When K$_3$Ce$_2$ZrSe$_6$ (C2/m, monoclinic) is calculated with r2SCAN+rVV10, the largest sphere-integrated spin magnetic moment is 1.05 Bohr magnetons.
When UI3Br (Cmcm) is calculated with r2SCAN+rVV10, the largest sphere-integrated spin magnetic moment is 1.99 Bohr magnetons.